DFT results

Task: estimate the r2SCAN+rVV10 result for Ag3ZrBr7 [Cm].
Answer: m_h* (∥ b) 1.1 m_e, m_h* (18° from c) 1.4 m_e and hole eff. mass (18° from bc-plane normal) 4.6 m_e

Q: What does r2SCAN+U give for Li4MgNi3O8 [P2/c]?
A: The effective hole mass along a direction tilted 8° from the normal to the a–b plane is 0.74 m_e, the effective mass of holes at 8° to the a-axis is 2.3 m_e and the m_h* (∥ b) is 2.6 m_e.

Task: estimate the r2SCAN result for Na2PdS2 [Immm].
Answer: m_h* (∥ b) 1.2 m_e, hole effective mass along the a axis 1.3 m_e and c-axis hole effective mass 1.5 m_e

In the lab, Ag2Se (P212121) shows a hole mass of 0.54 m_e.
Task: estimate the r2SCAN result for Ag2Se [Cmcm].
Answer: hole effective mass along the a axis 0.22 m_e, m_h* (∥ b) 1.2 m_e and c-axis hole effective mass 2.5 m_e